Simulation summary

- Sr5Bi2OTe (P4/mmm): r2SCAN+rVV10 volume of the conventional unit cell 297.5 Å³, number of atoms in the cell 9
- La3Rh8Pt (R-3m): DFT-r2SCAN conventional cell volume (hexagonal axes) 655.6 Å³, number of formula units Z 3, volume per atom 18.21 Å³
- ZrCuGa (P6_3/mmc): OFR2 unit cell volume 96.95 Å³, number of atoms in the cell 6, volume per atom 16.16 Å³
- InGa5As5Sb (P3m1): PET-OMat-S (machine-learned potential) unit-cell volume 310.0 Å³, number of formula units Z 1